Calculated properties

orthorhombic Pb$_{2}$OF$_{2}$ [Ibam] | r2SCAN+rVV10 | total magnetic moment 0.00 μB per formula unit
tetragonal In$_{2}$TeSe$_{4}$ [I4/m] | r2SCAN+rVV10 | net magnetic moment 0.00 μB/formula unit
rhombohedral CoLa$_{2}$SrBaTe$_{2}$O$_{12}$ [R3] | DFT (PBEsol) (remark: another spin order may be lower) | magnetic moment 3.00 μB/formula unit
K3YV2O8 [P-3m1] | PBE+U | magnetic moment per formula unit 0.00 μB
trigonal Sn$_{2}$Bi$_{2}$Te$_{2}$S$_{3}$ [P$\bar{3}$m1] | r2SCAN+rVV10 | magnetic moment 0.00 μB per formula unit
monoclinic Hf$_{3}$YN$_{3}$ [P2$_{1}$/m] | r2SCAN meta-GGA | magnetic moment 0.00 μB per formula unit
orthorhombic SrSi$_{6}$N$_{8}$ [Imm2] | r2SCAN+rVV10 | magnetic moment 0.00 μB per formula unit
tetragonal Tc$_{2}$K$_{4}$OCl$_{10}$ [I4/mmm] | r2SCAN+rVV10 | total magnetic moment 0.00 μB/formula unit
orthorhombic PdNi$_{2}$P [Cmcm] | r2SCAN meta-GGA | total magnetization 0.00 μB per formula unit
hexagonal Co$_{13}$Nd$_{3}$B$_{2}$ [P6/mmm] | r2SCAN meta-GGA (remark: 4f moments left out; the magnetic order is undecided) | total spin moment 17.17 μB per formula unit
orthorhombic Co$_{2}$FeTa$_{2}$ [Immm] | r2SCAN meta-GGA (remark: another spin order may be lower) | magnetic moment 2.96 μB/formula unit
arsenolite (arsenious oxide) | r2SCAN+rVV10 | magnetic moment per formula unit 0.00 μB
BaMn2Nb2O9 [Cmc21] | PBE+U (remark: another spin order may be lower) | net magnetic moment 7.99 μB/formula unit
NaZn3AlSe5 [P212121] | r2SCAN+rVV10 | net moment per formula unit 0.00 μB
tetragonal InGeSbO$_{6}$ [P4$_{2}$nm] | HSE06 hybrid DFT | magnetic moment per formula unit 0.00 μB
GdFeO3-type TiYO$_{3}$ | optB86b-vdW | magnetic moment per formula unit 1.0 μB
tI32-BaGe$_{3}$ | r2SCAN meta-GGA | total magnetization 0.00 μB per formula unit
monoclinic stannous selenide (SnSe) [P2$_{1}$/m] | vdW-DF-cx | net magnetic moment 0.00 μB/formula unit
cubic VKTl$_{2}$F$_{6}$ [Fm$\bar{3}$m] | DFT (PBEsol) (remark: another spin order may be lower) | magnetic moment 2.0 μB per formula unit
double perovskite OsFeCa$_{2}$O$_{6}$ | r2SCAN+rVV10 (remark: doubtful: the run may have ended in a false, metastable or unconverged electronic or spin state) | total magnetization 7.88 μB per formula unit
orthorhombic CrSc$_{3}$C$_{3}$ [Cmcm] | DFT (PBEsol) | total spin moment 0.00 μB per formula unit
InPS4 [I-4] | r2SCAN meta-GGA | net magnetic moment 0.00 μB/formula unit
monoclinic Au$_{3}$Rb$_{2}$Sb$_{4}$ [C2/m] | r2SCAN meta-GGA | total spin moment per formula unit 0.00 μB
monoclinic Bi$_{2}$IBr [C2/m] | rev-vdW-DF2 | total magnetization 0.00 μB per formula unit
monoclinic Hg$_{2}$Mg$_{3}$Se$_{5}$ [C2] | r2SCAN+rVV10 | total spin moment 0.00 μB per formula unit
monoclinic MnHAsO$_{4}$·H$_{2}$O [P2$_{1}$] | r2SCAN+U+rVV10 | total spin moment per formula unit 0.00 μB
tetragonal Mn$_{5}$MgO$_{8}$ [I$\bar{4}$m2] | r2SCAN+U | net magnetic moment 5.00 μB/formula unit
monoclinic Sc$_{5}$Se$_{8}$ [C2/m] | DFT (PBEsol) | total spin moment 0.00 μB per formula unit
rhombohedral MnCaO$_{2}$ [R$\bar{3}$m] | HSE06 hybrid DFT | net moment 0.00 μB/formula unit
MnAuNbS4 [I222] | r2SCAN+rVV10 | magnetic moment 0.00 μB per formula unit
rhombohedral Sn$_{4}$Ir$_{3}$Fe [R3] | RPBE (remark: not the ground state) | net moment per formula unit 1.50 μB
tetragonal CaLi$_{2}$C$_{3}$ [I4/mmm] | r2SCAN+rVV10 | total magnetic moment per formula unit 0.00 μ_B